Simulation summary

orthorhombic In₃Pd in Pnma by DFT (r2SCAN) => lightness in the CIE L*a*b* color space 89, a* 0.00, b* 0.00, CIELAB chroma C* 0.00
hexagonal AgBaP in P6₃/mmc, (101̄1) face, terminated by a half layer of Ba over Ag by r2SCAN+rVV10 => outward relaxation of surface Ba atoms relative to the slab center -0.31 angstrom
cubic Cu₄AgU in F4̄3m by DFT-PBEsol (remark: not the ground state) => net spin moment 0.2 μ_B/atom
orthorhombic VTa in Cmcm by DFT (r2SCAN) => Fermi-level density of states g(E_F) in the presence of SOC 0.68 per eV per atom, atomization energy per atom with SOC 6.14 eV atom⁻¹
monoclinic Cs₃YP₂O₈ in P2₁, Y-site vanadium, 2a site at (0.16, 0.15, 0.66) by DD-RSH-CAM => (+/2+) double donor level below the conduction band 8.18 eV, (0/+) donor level above the valence band 2.68 eV, donor ionization energy (0/+) 6.13 eV, acceptor ionization energy (-/0) 5.97 eV, (-/0) acceptor level below the conduction band 2.84 eV
orthorhombic Cu₃PSe₂S₂ in Pmn2₁, Cu-site Mg, 2a site at (0, 0.17, 0) by r2SCAN with HSE06 band edges => unpaired-spin count for q = +1 0.00, unpaired-spin count for q = 0 1
Cs2PdSb2 in Cmcm, at 300 K by r2SCAN+rVV10 => third-order anharmonic force in classically sampled thermal configurations as a percent of the harmonic force 25, percentage contribution of four-phonon processes to the scattering of heat-carrying phonons 25, wave-like tunneling share of κ_L in percent 21
tetragonal CdSr₄F₁₀ in I4/m by DFT (r2SCAN) => ab-plane effective electron mass 0.69 m0, c-axis electron effective mass 0.63 m0